Compound; Symmetry; Theory; Result
Mo; Im-3m; LDA; "unit cell volume (2 atoms) 30.35 Å³; volume per atom 15.18 Å³"
Ag3AuSr4; No. 25; r2SCAN; "unit cell volume 248.2 Å³; number of atoms in the cell 8"
Ni2ZrSi2; No. 69; HSE06; "unit cell volume 270.1 Å³; number of atoms in the cell 20"
LaCu2; P6/mmm; PBEsol; "unit cell volume (3 atoms) 59.52 Å³; volume per atom 19.84 Å³"